Ga10PtCa2 [I4/mmm, #139] / DFT (r2SCAN) / R(450 nm): 61 % / R(550 nm): 60 % / R(633 nm): 56 % / R(650 nm): 55 %
Cu9Mn3La2P7 [P-6, #174] / DFT (r2SCAN) / R(450 nm): 48 % / R(550 nm): 50 % / R(633 nm): 50 % / R(650 nm): 50 %
CuNiCoS4 [Imma] / DFT (r2SCAN) / R(450 nm): 48 % / R(550 nm): 47 % / R(633 nm): 44 % / R(650 nm): 44 %
FeZn3 [P63/mmc] / DFT (r2SCAN) / R(450 nm): 50 % / R(550 nm): 55 % / R(633 nm): 56 % / R(650 nm): 56 %
Mo3Rh2N [P4132] / DFT (r2SCAN) / R(450 nm): 66 % / R(550 nm): 67 % / R(633 nm): 68 % / R(650 nm): 68 %
Ba4SrInGa5 [P-6m2] / DFT (r2SCAN) / R(450 nm): 47 % / R(550 nm): 48 % / R(633 nm): 48 % / R(650 nm): 48 %
AlZnCu2La [I-4m2, #119] / DFT (r2SCAN) / R(450 nm): 53 % / R(550 nm): 58 % / R(633 nm): 57 % / R(650 nm): 57 %
Ni2YbGe [P63/mmc, #194] / DFT (r2SCAN) / R(450 nm): 43 % / R(550 nm): 48 % / R(633 nm): 57 % / R(650 nm): 60 %
Li2PdPb2 [Fddd] / DFT (r2SCAN) / R(450 nm): 47 % / R(550 nm): 44 % / R(633 nm): 55 % / R(650 nm): 58 %
Ni2CaSiAs [I4mm, #107] / DFT (r2SCAN) / R(450 nm): 41 % / R(550 nm): 36 % / R(633 nm): 37 % / R(650 nm): 40 %
In4Au4Ba3 [Immm, #71] / DFT (r2SCAN) / R(450 nm): 55 % / R(550 nm): 52 % / R(633 nm): 51 % / R(650 nm): 52 %
InPd3Mn2 [Cmmm, #65] / DFT (r2SCAN) / R(450 nm): 58 % / R(550 nm): 57 % / R(633 nm): 55 % / R(650 nm): 55 %
CaMg2Au2Ga2 [R-3m] / DFT (r2SCAN) / R(450 nm): 42 % / R(550 nm): 45 % / R(633 nm): 64 % / R(650 nm): 66 %
HfNbN [P3m1] / DFT (r2SCAN) / R(450 nm): 49 % / R(550 nm): 52 % / R(633 nm): 53 % / R(650 nm): 53 %
NiMg2Sc [Cmcm, #63] / DFT (r2SCAN) / R(450 nm): 59 % / R(550 nm): 62 % / R(633 nm): 58 % / R(650 nm): 59 %
WMg3N3 [Cmcm, #63] / DFT (r2SCAN) / R(450 nm): 36 % / R(550 nm): 34 % / R(633 nm): 30 % / R(650 nm): 29 %
AuRh3La2Sb4 [P-4m2, #115] / DFT (r2SCAN) / R(450 nm): 41 % / R(550 nm): 46 % / R(633 nm): 42 % / R(650 nm): 43 %
ZnCo2Ti3 [P4/mmm, #123] / DFT (r2SCAN) / R(450 nm): 50 % / R(550 nm): 46 % / R(633 nm): 48 % / R(650 nm): 49 %
Ba3Ga2As4 [C2/m] / r2SCAN+rVV10 / R(450 nm): 40 % / R(550 nm): 38 % / R(633 nm): 37 % / R(650 nm): 37 %
PdMgAs [P4/nmm, #129] / DFT (r2SCAN) / R(450 nm): 34 % / R(550 nm): 20 % / R(633 nm): 22 % / R(650 nm): 26 %
ZnAu3Y4 [Pmm2, #25] / DFT (r2SCAN) / R(450 nm): 47 % / R(550 nm): 60 % / R(633 nm): 63 % / R(650 nm): 64 %
Ag5Ge2O6 [P-31m] / DFT (r2SCAN) / R(450 nm): 21 % / R(550 nm): 17 % / R(633 nm): 21 % / R(650 nm): 22 %
MgRhAs [P4/nmm] / DFT (r2SCAN) / R(450 nm): 36 % / R(550 nm): 32 % / R(633 nm): 39 % / R(650 nm): 40 %
Pd2LaSb [R-3m, #166] / DFT (r2SCAN) / R(450 nm): 33 % / R(550 nm): 32 % / R(633 nm): 48 % / R(650 nm): 51 %
SnCu6Ge [P-6m2, #187] / DFT (r2SCAN) / R(450 nm): 51 % / R(550 nm): 71 % / R(633 nm): 67 % / R(650 nm): 65 %
SnPd3Ti [Cmcm, #63] / DFT (r2SCAN) / R(450 nm): 52 % / R(550 nm): 49 % / R(633 nm): 50 % / R(650 nm): 51 %
NiLa3N [Pnma, #62] / DFT (r2SCAN) / R(450 nm): 44 % / R(550 nm): 47 % / R(633 nm): 51 % / R(650 nm): 51 %
In4Zr5Hf [P4/mmm, #123] / DFT (r2SCAN) / R(450 nm): 46 % / R(550 nm): 48 % / R(633 nm): 51 % / R(650 nm): 52 %
Sc4TeSe2 [Cmcm, #63] / DFT (r2SCAN) / R(450 nm): 37 % / R(550 nm): 51 % / R(633 nm): 54 % / R(650 nm): 54 %
Zn3CaSi [Imma, #74] / DFT (r2SCAN) / R(450 nm): 57 % / R(550 nm): 51 % / R(633 nm): 48 % / R(650 nm): 48 %
GaCuCaGe2 [I-4m2, #119] / DFT (r2SCAN) / R(450 nm): 57 % / R(550 nm): 57 % / R(633 nm): 49 % / R(650 nm): 49 %
NiMgGe [Pnma, #62] / DFT (r2SCAN) / R(450 nm): 42 % / R(550 nm): 51 % / R(633 nm): 59 % / R(650 nm): 59 %